{"formula": "GaMnTeO6", "sg": "C2/c, No. 15", "xc": "r²SCAN+U", "50 K vibrational entropy [J/(mol K)]": 6.3, "100 K vibrational entropy [J/(mol K)]": 28.8, "200 K vibrational entropy [J/(mol K)]": 88.2, "298 K vibrational entropy [J/(mol K)]": 145.8, "600 K vibrational entropy [J/(mol K)]": 276.3, "1000 K vibrational entropy [J/(mol K)]": 385.2}
{"formula": "TiNF", "sg": "Pmmn", "xc": "r²SCAN+rVV10", "50 K vibrational entropy [J/(mol K)]": 2.7, "100 K vibrational entropy [J/(mol K)]": 11.4, "200 K vibrational entropy [J/(mol K)]": 33.6, "298 K vibrational entropy [J/(mol K)]": 53.7, "600 K vibrational entropy [J/(mol K)]": 98.1, "1000 K vibrational entropy [J/(mol K)]": 134.4}
{"formula": "post-perovskite calcium iridate (CaIrO3)", "xc": "r2SCAN meta-GGA", "50 K vibrational entropy [J/(mol K)]": 4.5, "100 K vibrational entropy [J/(mol K)]": 20.0, "200 K vibrational entropy [J/(mol K)]": 58.0, "298 K vibrational entropy [J/(mol K)]": 92.5, "600 K vibrational entropy [J/(mol K)]": 168.0, "1000 K vibrational entropy [J/(mol K)]": 229.0}
{"formula": "rubidium triiodide (RbI3)", "sg": "Pnma, No. 62", "xc": "r²SCAN+rVV10", "50 K vibrational entropy [J/(mol K)]": 63.2, "100 K vibrational entropy [J/(mol K)]": 120.8, "200 K vibrational entropy [J/(mol K)]": 186.4, "298 K vibrational entropy [J/(mol K)]": 225.6, "600 K vibrational entropy [J/(mol K)]": 295.2, "1000 K vibrational entropy [J/(mol K)]": 346.0, "experiment": "standard entropy = 226 J/(mol K) (orthorhombic)"}
{"formula": "Na3CoN6O12", "sg": "R-3, No. 148", "xc": "r²SCAN+U", "50 K vibrational entropy [J/(mol K)]": 40, "100 K vibrational entropy [J/(mol K)]": 134, "200 K vibrational entropy [J/(mol K)]": 308, "298 K vibrational entropy [J/(mol K)]": 442, "600 K vibrational entropy [J/(mol K)]": 733, "1000 K vibrational entropy [J/(mol K)]": 981}
{"formula": "MnNd2BaS5", "sg": "I4/mcm, No. 140", "xc": "r2SCAN meta-GGA", "50 K vibrational entropy [J/(mol K)]": 38.7, "100 K vibrational entropy [J/(mol K)]": 115.2, "200 K vibrational entropy [J/(mol K)]": 234.9, "298 K vibrational entropy [J/(mol K)]": 315.9, "600 K vibrational entropy [J/(mol K)]": 467.1, "1000 K vibrational entropy [J/(mol K)]": 580.5}
{"formula": "ytterbium oxysulfide (Yb2O2S)", "sg": "P-3m1, No. 164", "xc": "r2SCAN meta-GGA", "50 K vibrational entropy [J/(mol K)]": 10.0, "100 K vibrational entropy [J/(mol K)]": 36.0, "200 K vibrational entropy [J/(mol K)]": 86.0, "298 K vibrational entropy [J/(mol K)]": 125.5, "600 K vibrational entropy [J/(mol K)]": 205.5, "1000 K vibrational entropy [J/(mol K)]": 267.5}
{"formula": "CdZnTeSe", "sg": "Cc", "xc": "r²SCAN+rVV10", "50 K vibrational entropy [J/(mol K)]": 30.4, "100 K vibrational entropy [J/(mol K)]": 71.2, "200 K vibrational entropy [J/(mol K)]": 129.6, "298 K vibrational entropy [J/(mol K)]": 167.2, "600 K vibrational entropy [J/(mol K)]": 235.6, "1000 K vibrational entropy [J/(mol K)]": 286.4}
{"formula": "K2B2S7", "sg": "C2/c, No. 15", "xc": "r2SCAN meta-GGA", "50 K vibrational entropy [J/(mol K)]": 36, "100 K vibrational entropy [J/(mol K)]": 100, "200 K vibrational entropy [J/(mol K)]": 207, "298 K vibrational entropy [J/(mol K)]": 289, "600 K vibrational entropy [J/(mol K)]": 459, "1000 K vibrational entropy [J/(mol K)]": 593}
{"formula": "ScBiK2Te4", "sg": "P2/m, No. 10", "xc": "r²SCAN+rVV10", "50 K vibrational entropy [J/(mol K)]": 63.2, "100 K vibrational entropy [J/(mol K)]": 158.4, "200 K vibrational entropy [J/(mol K)]": 282.4, "298 K vibrational entropy [J/(mol K)]": 359.2, "600 K vibrational entropy [J/(mol K)]": 496.8, "1000 K vibrational entropy [J/(mol K)]": 598.4}
{"formula": "tin(II) methylphosphonate (CH3O3PSn)", "sg": "P21/c, No. 14", "xc": "r²SCAN+rVV10", "50 K vibrational entropy [J/(mol K)]": 19.8, "100 K vibrational entropy [J/(mol K)]": 50.4, "200 K vibrational entropy [J/(mol K)]": 103.5, "298 K vibrational entropy [J/(mol K)]": 145.8, "600 K vibrational entropy [J/(mol K)]": 245.7, "1000 K vibrational entropy [J/(mol K)]": 336.6}
{"formula": "BaMg4Si3", "sg": "P4/mmm", "xc": "r2SCAN meta-GGA", "50 K vibrational entropy [J/(mol K)]": 14.4, "100 K vibrational entropy [J/(mol K)]": 60.0, "200 K vibrational entropy [J/(mol K)]": 153.6, "298 K vibrational entropy [J/(mol K)]": 222.4, "600 K vibrational entropy [J/(mol K)]": 355.2, "1000 K vibrational entropy [J/(mol K)]": 456.0}
{"formula": "MgNa2GeO4", "sg": "Pc, No. 7", "xc": "r2SCAN meta-GGA", "50 K vibrational entropy [J/(mol K)]": 9.6, "100 K vibrational entropy [J/(mol K)]": 38.4, "200 K vibrational entropy [J/(mol K)]": 103.2, "298 K vibrational entropy [J/(mol K)]": 158.4, "600 K vibrational entropy [J/(mol K)]": 277.6, "1000 K vibrational entropy [J/(mol K)]": 374.4}
{"formula": "Sn2OF5", "sg": "C2/m, No. 12", "xc": "r2SCAN meta-GGA", "50 K vibrational entropy [J/(mol K)]": 21.6, "100 K vibrational entropy [J/(mol K)]": 67.2, "200 K vibrational entropy [J/(mol K)]": 147.2, "298 K vibrational entropy [J/(mol K)]": 208.8, "600 K vibrational entropy [J/(mol K)]": 334.4, "1000 K vibrational entropy [J/(mol K)]": 432.8}
{"formula": "LiB2N2H11", "sg": "P21/c, No. 14", "xc": "r²SCAN+rVV10", "50 K vibrational entropy [J/(mol K)]": 10, "100 K vibrational entropy [J/(mol K)]": 38, "200 K vibrational entropy [J/(mol K)]": 98, "298 K vibrational entropy [J/(mol K)]": 149, "600 K vibrational entropy [J/(mol K)]": 282, "1000 K vibrational entropy [J/(mol K)]": 418}
{"formula": "LiH2C5O4", "sg": "P-1, No. 2", "xc": "r2SCAN meta-GGA", "50 K vibrational entropy [J/(mol K)]": 13, "100 K vibrational entropy [J/(mol K)]": 40, "200 K vibrational entropy [J/(mol K)]": 91, "298 K vibrational entropy [J/(mol K)]": 138, "600 K vibrational entropy [J/(mol K)]": 259, "1000 K vibrational entropy [J/(mol K)]": 379}
{"formula": "Rh4GaLiO8", "sg": "F-43m, No. 216", "xc": "r2SCAN meta-GGA", "50 K vibrational entropy [J/(mol K)]": 8, "100 K vibrational entropy [J/(mol K)]": 39, "200 K vibrational entropy [J/(mol K)]": 127, "298 K vibrational entropy [J/(mol K)]": 216, "600 K vibrational entropy [J/(mol K)]": 420, "1000 K vibrational entropy [J/(mol K)]": 589}
{"formula": "Al15YEr4", "sg": "R-3m, No. 166", "xc": "r2SCAN meta-GGA", "50 K vibrational entropy [J/(mol K)]": 32, "100 K vibrational entropy [J/(mol K)]": 142, "200 K vibrational entropy [J/(mol K)]": 374, "298 K vibrational entropy [J/(mol K)]": 548, "600 K vibrational entropy [J/(mol K)]": 878, "1000 K vibrational entropy [J/(mol K)]": 1130}
{"formula": "Ca2MgC3O9", "sg": "P31c, No. 159", "xc": "r2SCAN meta-GGA", "50 K vibrational entropy [J/(mol K)]": 15, "100 K vibrational entropy [J/(mol K)]": 61, "200 K vibrational entropy [J/(mol K)]": 164, "298 K vibrational entropy [J/(mol K)]": 248, "600 K vibrational entropy [J/(mol K)]": 438, "1000 K vibrational entropy [J/(mol K)]": 606}
{"formula": "GeAsSe", "sg": "Pnna", "xc": "r²SCAN+rVV10", "50 K vibrational entropy [J/(mol K)]": 16.5, "100 K vibrational entropy [J/(mol K)]": 41.1, "200 K vibrational entropy [J/(mol K)]": 80.4, "298 K vibrational entropy [J/(mol K)]": 107.4, "600 K vibrational entropy [J/(mol K)]": 158.1, "1000 K vibrational entropy [J/(mol K)]": 195.9}
{"formula": "TaLaNaKO5", "sg": "P4/nmm, No. 129", "xc": "r2SCAN meta-GGA", "50 K vibrational entropy [J/(mol K)]": 20.7, "100 K vibrational entropy [J/(mol K)]": 67.5, "200 K vibrational entropy [J/(mol K)]": 154.8, "298 K vibrational entropy [J/(mol K)]": 222.3, "600 K vibrational entropy [J/(mol K)]": 361.8, "1000 K vibrational entropy [J/(mol K)]": 472.5}
{"formula": "Ba2MgSbAs", "sg": "Cmc21", "xc": "r²SCAN+rVV10", "50 K vibrational entropy [J/(mol K)]": 37.0, "100 K vibrational entropy [J/(mol K)]": 92.5, "200 K vibrational entropy [J/(mol K)]": 167.5, "298 K vibrational entropy [J/(mol K)]": 214.5, "600 K vibrational entropy [J/(mol K)]": 300.5, "1000 K vibrational entropy [J/(mol K)]": 363.5}
{"formula": "CaSrSeS", "sg": "R3m, No. 160", "xc": "r²SCAN+rVV10", "50 K vibrational entropy [J/(mol K)]": 12.0, "100 K vibrational entropy [J/(mol K)]": 44.4, "200 K vibrational entropy [J/(mol K)]": 98.8, "298 K vibrational entropy [J/(mol K)]": 135.6, "600 K vibrational entropy [J/(mol K)]": 203.6, "1000 K vibrational entropy [J/(mol K)]": 254.0}
{"formula": "Ag2In2GeS6", "sg": "Cc", "xc": "r2SCAN meta-GGA", "50 K vibrational entropy [J/(mol K)]": 72, "100 K vibrational entropy [J/(mol K)]": 161, "200 K vibrational entropy [J/(mol K)]": 298, "298 K vibrational entropy [J/(mol K)]": 394, "600 K vibrational entropy [J/(mol K)]": 576, "1000 K vibrational entropy [J/(mol K)]": 715}
{"formula": "BaMnO2Br", "sg": "Cmcm", "xc": "r²SCAN+U", "50 K vibrational entropy [J/(mol K)]": 22.0, "100 K vibrational entropy [J/(mol K)]": 58.0, "200 K vibrational entropy [J/(mol K)]": 112.5, "298 K vibrational entropy [J/(mol K)]": 152.0, "600 K vibrational entropy [J/(mol K)]": 231.0, "1000 K vibrational entropy [J/(mol K)]": 292.5}
{"formula": "InSr2F7", "sg": "P21/c, No. 14", "xc": "r2SCAN meta-GGA", "50 K vibrational entropy [J/(mol K)]": 20, "100 K vibrational entropy [J/(mol K)]": 73, "200 K vibrational entropy [J/(mol K)]": 180, "298 K vibrational entropy [J/(mol K)]": 263, "600 K vibrational entropy [J/(mol K)]": 426, "1000 K vibrational entropy [J/(mol K)]": 550}
{"formula": "CsErS2", "sg": "R-3m", "xc": "r²SCAN+rVV10", "50 K vibrational entropy [J/(mol K)]": 22.4, "100 K vibrational entropy [J/(mol K)]": 58.0, "200 K vibrational entropy [J/(mol K)]": 112.4, "298 K vibrational entropy [J/(mol K)]": 148.8, "600 K vibrational entropy [J/(mol K)]": 216.4, "1000 K vibrational entropy [J/(mol K)]": 266.8}
{"formula": "CH5ClNO3PZn", "sg": "P21/c, No. 14", "xc": "r²SCAN+rVV10", "50 K vibrational entropy [J/(mol K)]": 21, "100 K vibrational entropy [J/(mol K)]": 60, "200 K vibrational entropy [J/(mol K)]": 131, "298 K vibrational entropy [J/(mol K)]": 188, "600 K vibrational entropy [J/(mol K)]": 321, "1000 K vibrational entropy [J/(mol K)]": 446}
{"formula": "Al2CaSiN4", "sg": "Pmn21, No. 31", "xc": "r2SCAN meta-GGA", "50 K vibrational entropy [J/(mol K)]": 2.4, "100 K vibrational entropy [J/(mol K)]": 13.6, "200 K vibrational entropy [J/(mol K)]": 52.8, "298 K vibrational entropy [J/(mol K)]": 95.2, "600 K vibrational entropy [J/(mol K)]": 202.4, "1000 K vibrational entropy [J/(mol K)]": 296.0}
{"formula": "Mn2GaCr3Se8", "sg": "R-3m", "xc": "r2SCAN meta-GGA", "50 K vibrational entropy [J/(mol K)]": 43, "100 K vibrational entropy [J/(mol K)]": 151, "200 K vibrational entropy [J/(mol K)]": 336, "298 K vibrational entropy [J/(mol K)]": 463, "600 K vibrational entropy [J/(mol K)]": 699, "1000 K vibrational entropy [J/(mol K)]": 876}
{"formula": "PdScLiGe", "sg": "F-43m, No. 216", "xc": "r2SCAN meta-GGA", "50 K vibrational entropy [J/(mol K)]": 9.2, "100 K vibrational entropy [J/(mol K)]": 34.4, "200 K vibrational entropy [J/(mol K)]": 81.2, "298 K vibrational entropy [J/(mol K)]": 115.6, "600 K vibrational entropy [J/(mol K)]": 181.2, "1000 K vibrational entropy [J/(mol K)]": 231.6}
{"formula": "NbFeAs", "sg": "Pnma", "xc": "r2SCAN meta-GGA", "50 K vibrational entropy [J/(mol K)]": 7.2, "100 K vibrational entropy [J/(mol K)]": 27.9, "200 K vibrational entropy [J/(mol K)]": 66.3, "298 K vibrational entropy [J/(mol K)]": 93.0, "600 K vibrational entropy [J/(mol K)]": 143.4, "1000 K vibrational entropy [J/(mol K)]": 181.2}